Simulation summary

DFT (r2SCAN) gives monoclinic Ni3AlSi (C2/m) an average partial charge on nickel by Bader partitioning of -0.79 e, an average partial charge on aluminum by Bader partitioning of 2.01 e and an average partial charge on silicon by Bader partitioning of 0.36 e.
DFT (r2SCAN) predicts that cubic Tm3PbC (Pm-3m) has an average partial charge on thulium by Bader partitioning of 1.48 e, an average partial charge on lead by Bader partitioning of -2.11 e and an average partial charge on carbon by Bader partitioning of -2.33 e.